Calculated properties

Zr2Ir3PtSi4 (space group P-4m2) was studied in r2SCAN meta-GGA, where its field gradient Vzz (Zr) equals 6.58 ×10²¹ V/m², its field gradient's asymmetry (Zr) equals 0.08, its quadrupole coupling size (Zr) equals 28.0 MHz and its highest NQR line (Zr) equals 8.39 MHz. Within r2SCAN meta-GGA, MnRh4Al5 (space group P4/mmm) is found to have a field gradient Vzz (Mn) of 2.30 ×10²¹ V/m², a field gradient's asymmetry (Mn) of 0.00, a quadrupole coupling size (Mn) of 18.4 MHz and a highest NQR line (Mn) of 5.51 MHz. Ti10CoSnSb4 (space group I422) was studied in r2SCAN meta-GGA, where its field gradient Vzz (Co) equals 1.74 ×10²¹ V/m², its field gradient's asymmetry (Co) equals 0.00, its quadrupole coupling size (Co) equals 17.6 MHz, its highest NQR line (Co) equals 3.78 MHz, its field gradient Vzz (Sn) equals -0.31 ×10²¹ V/m² and its field gradient's asymmetry (Sn) equals 0.00. YCuMgSe3 (space group P2_1/m) was studied in r2SCAN meta-GGA, where its field gradient Vzz (Y) equals -4.30 ×10²¹ V/m², its field gradient's asymmetry (Y) equals 0.92, its field gradient Vzz (Cu) equals -0.44 ×10²¹ V/m², its field gradient's asymmetry (Cu) equals 0.48, its quadrupole coupling size (Cu) equals 2.34 MHz and its highest NQR line (Cu) equals 1.21 MHz. Within r2SCAN meta-GGA, Ti8WSb2 (space group Immm) is found to have a field gradient Vzz (W) of -30.2 ×10²¹ V/m², a field gradient's asymmetry (W) of 0.07, a field gradient Vzz (Sb) of 5.07 ×10²¹ V/m², a field gradient's asymmetry (Sb) of 0.95, a quadrupole coupling size (Sb) of 66.5 MHz and a highest NQR line (Sb) of 17.7 MHz. Within r2SCAN meta-GGA, La8Si5As (space group I-4) is found to have a field gradient Vzz (As) of 5.71 ×10²¹ V/m², a field gradient's asymmetry (As) of 0.00, a quadrupole coupling size (As) of 42.9 MHz and a highest NQR line (As) of 21.5 MHz. Within r2SCAN meta-GGA, ScZnGa5 (space group P4/mmm) is found to have a field gradient Vzz (Sc) of -0.58 ×10²¹ V/m², a field gradient's asymmetry (Sc) of 0.00, a quadrupole coupling size (Sc) of 3.09 MHz, a highest NQR line (Sc) of 0.663 MHz, a field gradient Vzz (Zn) of 0.74 ×10²¹ V/m² and a field gradient's asymmetry (Zn) of 0.00. Gd2Mo3O12 (space group C2/c) was studied in r2SCAN meta-GGA, where its field gradient Vzz (Gd) equals -5.53 ×10²¹ V/m², its field gradient's asymmetry (Gd) equals 0.34, its quadrupole coupling size (Gd) equals 170 MHz and its highest NQR line (Gd) equals 86.6 MHz. BaMg2PdZn (space group P4/mmm) was studied in r2SCAN meta-GGA, where its field gradient Vzz (Zn) equals -10.8 ×10²¹ V/m², its field gradient's asymmetry (Zn) equals 0.00, its quadrupole coupling size (Zn) equals 31.8 MHz and its highest NQR line (Zn) equals 9.54 MHz. Within r²SCAN+U, Ni2VBO6 (space group Pnma) is found to have a field gradient Vzz (Ni) of 1.68 ×10²¹ V/m², a field gradient's asymmetry (Ni) of 0.20, a quadrupole coupling size (Ni) of 6.60 MHz, a highest NQR line (Ni) of 3.32 MHz, a field gradient Vzz (V) of -6.54 ×10²¹ V/m² and a field gradient's asymmetry (V) of 0.98. La2GdAuO6 (space group P-1) was studied in r2SCAN meta-GGA, where its field gradient Vzz (La) equals -6.58 ×10²¹ V/m², its field gradient's asymmetry (La) equals 0.67, its quadrupole coupling size (La) equals 32.8 MHz, its highest NQR line (La) equals 6.69 MHz, its field gradient Vzz (Gd) equals 28.5 ×10²¹ V/m² and its field gradient's asymmetry (Gd) equals 0.20. Within r²SCAN+U, RbAg2FeV2O8 (space group P-3) is found to have a field gradient Vzz (Fe) of -0.41 ×10²¹ V/m², a field gradient's asymmetry (Fe) of 0.09, a field gradient Vzz (V) of -1.15 ×10²¹ V/m², a field gradient's asymmetry (V) of 0.01, a quadrupole coupling size (V) of 1.45 MHz and a highest NQR line (V) of 0.310 MHz. Within r2SCAN meta-GGA, CrCo5Al6 (space group Cmmm) is found to have a field gradient Vzz (Cr) of -1.17 ×10²¹ V/m², a field gradient's asymmetry (Cr) of 0.42, a quadrupole coupling size (Cr) of 4.24 MHz and a highest NQR line (Cr) of 2.18 MHz. Within r2SCAN meta-GGA, YSc2Ir (space group Pnma) is found to have a field gradient Vzz (Y) of 6.09 ×10²¹ V/m², a field gradient's asymmetry (Y) of 0.92, a field gradient Vzz (Sc) of 3.35 ×10²¹ V/m², a field gradient's asymmetry (Sc) of 0.88, a quadrupole coupling size (Sc) of 17.8 MHz and a highest NQR line (Sc) of 3.50 MHz. Within r2SCAN meta-GGA, FrInPb (space group P4/nmm) is found to have a field gradient Vzz (Fr) of 0.10 ×10²¹ V/m², a field gradient's asymmetry (Fr) of 0.00, a field gradient Vzz (In) of -6.99 ×10²¹ V/m², a field gradient's asymmetry (In) of 0.00, a quadrupole coupling size (In) of 130 MHz and a highest NQR line (In) of 21.7 MHz. Within r2SCAN meta-GGA, ScHfPt2 (space group Cmcm) is found to have a field gradient Vzz (Sc) of -1.23 ×10²¹ V/m², a field gradient's asymmetry (Sc) of 0.37, a quadrupole coupling size (Sc) of 6.57 MHz, a highest NQR line (Sc) of 1.39 MHz and a field gradient Vzz (Hf) of 4.23 ×10²¹ V/m². Within r²SCAN+rVV10, RbUTaS6 (space group P312) is found to have a field gradient Vzz (Rb) of -2.80 ×10²¹ V/m², a field gradient's asymmetry (Rb) of 0.00, a quadrupole coupling size (Rb) of 9.03 MHz, a highest NQR line (Rb) of 4.51 MHz, a field gradient Vzz (U) of -4.38 ×10²¹ V/m² and a field gradient's asymmetry (U) of 0.00. MgRh3Si7 (space group R-3c) was studied in r2SCAN meta-GGA, where its field gradient Vzz (Mg) equals 0.49 ×10²¹ V/m², its field gradient's asymmetry (Mg) equals 0.00, its quadrupole coupling size (Mg) equals 2.36 MHz, its highest NQR line (Mg) equals 0.709 MHz, its field gradient Vzz (Rh) equals -1.74 ×10²¹ V/m² and its field gradient's asymmetry (Rh) equals 0.14. Within r2SCAN meta-GGA, Sc2PdAgGa4 (space group Amm2) is found to have a field gradient Vzz (Pd) of 3.56 ×10²¹ V/m², a field gradient's asymmetry (Pd) of 0.69, a quadrupole coupling size (Pd) of 56.8 MHz, a highest NQR line (Pd) of 15.8 MHz, a field gradient Vzz (Ag) of 3.47 ×10²¹ V/m² and a field gradient's asymmetry (Ag) of 0.26. Within r²SCAN+rVV10, Ag2Hg2I3 (space group C2/m) is found to have a field gradient Vzz (Ag) of 3.22 ×10²¹ V/m² and a field gradient's asymmetry (Ag) of 0.59. Within r2SCAN meta-GGA, Ta4FeAl (space group P4/mcc) is found to have a field gradient Vzz (Ta) of 11.3 ×10²¹ V/m², a field gradient's asymmetry (Ta) of 0.21, a quadrupole coupling size (Ta) of 870 MHz, a highest NQR line (Ta) of 186 MHz, a field gradient Vzz (Fe) of 1.56 ×10²¹ V/m² and a field gradient's asymmetry (Fe) of 0.00. PdInSn (space group Fmmm) was studied in r2SCAN meta-GGA, where its field gradient Vzz (Pd) equals -5.00 ×10²¹ V/m², its field gradient's asymmetry (Pd) equals 0.21, its quadrupole coupling size (Pd) equals 79.8 MHz, its highest NQR line (Pd) equals 23.7 MHz, its field gradient Vzz (In) equals -5.74 ×10²¹ V/m² and its field gradient's asymmetry (In) equals 0.42. Cs2NaCmI6 (space group Fm-3m) was studied in r²SCAN+rVV10, where its field gradient Vzz (Cs) equals 0.00 ×10²¹ V/m², its field gradient Vzz (Na) equals 0.00 ×10²¹ V/m², its field gradient Vzz (Cm) equals 0.00 ×10²¹ V/m², its field gradient Vzz (I) equals 11.3 ×10²¹ V/m², its field gradient's asymmetry (I) equals 0.00 and its quadrupole coupling size (I) equals 187 MHz. RbGa3(SeO3)2F6 (space group P6_3mc) was studied in r2SCAN meta-GGA, where its field gradient Vzz (Rb) equals 0.60 ×10²¹ V/m², its field gradient's asymmetry (Rb) equals 0.00, its quadrupole coupling size (Rb) equals 1.94 MHz, its highest NQR line (Rb) equals 0.969 MHz, its field gradient Vzz (Ga) equals -7.68 ×10²¹ V/m² and its field gradient's asymmetry (Ga) equals 0.03. Ag2CuP2O7 (space group C2/c) was studied in r²SCAN+U, where its field gradient Vzz (P) equals 5.37 ×10²¹ V/m² and its field gradient's asymmetry (P) equals 0.46. RbHg2F8 (space group P-1) was studied in r2SCAN meta-GGA, where its field gradient Vzz (Rb) equals -4.95 ×10²¹ V/m², its field gradient's asymmetry (Rb) equals 0.42, its quadrupole coupling size (Rb) equals 16.0 MHz and its highest NQR line (Rb) equals 8.22 MHz. NbAu4Zn3 (space group P4/mmm) was studied in r2SCAN meta-GGA, where its field gradient Vzz (Nb) equals 5.43 ×10²¹ V/m², its field gradient's asymmetry (Nb) equals 0.00, its quadrupole coupling size (Nb) equals 42.1 MHz and its highest NQR line (Nb) equals 7.01 MHz. Within r²SCAN+rVV10, CaC (space group C2/m) is found to have a field gradient Vzz (Ca) of -2.61 ×10²¹ V/m², a field gradient's asymmetry (Ca) of 0.68, a quadrupole coupling size (Ca) of 2.57 MHz, a highest NQR line (Ca) of 0.524 MHz, a field gradient Vzz (C) of -6.21 ×10²¹ V/m² and a field gradient's asymmetry (C) of 0.04. Within r2SCAN meta-GGA, LaSc5 (space group R32) is found to have a field gradient Vzz (La) of 0.39 ×10²¹ V/m², a field gradient's asymmetry (La) of 0.00, a quadrupole coupling size (La) of 1.92 MHz and a highest NQR line (La) of 0.412 MHz. Within r2SCAN meta-GGA, Ta2NbRh9 (space group P4/mmm) is found to have a field gradient Vzz (Ta) of -0.32 ×10²¹ V/m², a field gradient's asymmetry (Ta) of 0.00, a quadrupole coupling size (Ta) of 24.2 MHz, a highest NQR line (Ta) of 5.18 MHz, a field gradient Vzz (Nb) of 0.32 ×10²¹ V/m² and a field gradient's asymmetry (Nb) of 0.00. Within r2SCAN meta-GGA, HfNi4Ag (space group F-43m) is found to have a field gradient Vzz (Hf) of 0.00 ×10²¹ V/m², a field gradient Vzz (Ni) of -1.65 ×10²¹ V/m², a field gradient's asymmetry (Ni) of 0.00, a quadrupole coupling size (Ni) of 6.47 MHz, a highest NQR line (Ni) of 3.24 MHz and a field gradient Vzz (Ag) of 0.00 ×10²¹ V/m². PdAu2Sb4 (space group C2/m) was studied in r2SCAN meta-GGA, where its field gradient Vzz (Pd) equals 2.34 ×10²¹ V/m², its field gradient's asymmetry (Pd) equals 0.84, its quadrupole coupling size (Pd) equals 37.4 MHz and its highest NQR line (Pd) equals 10.2 MHz.